DFT results

Formula  Space group  Functional  Result
CaLa2GeO  P4/mmm  r2SCAN meta-GGA  cell volume (5 atoms) 117.4 Å³
Y$_{2}$SnTe  P4/mmm  r2SCAN+rVV10  cell volume (Z = 1) 117.8 Å³; volume per atom 29.46 Å³